Calculated properties

formula, space group, method, color coordinate L*, redness (a*), b* value, C*
tetragonal Sr2Zn4Sn3Ge, P-4m2, DFT-r2SCAN, 79, -3, 0.00, 3
orthorhombic ZrTi3N4, Cmmm, DFT-r2SCAN, 89, -6, 49, 49